When the Pd impurity in Cu at T = 600 K is calculated with r2SCAN, the ΔG_seg at grain boundaries is -0.188 eV, the grain boundary segregation energy for the lowest-energy site is -0.374 eV and the change in crystal volume due to one solute atom is 4.03 Å^3.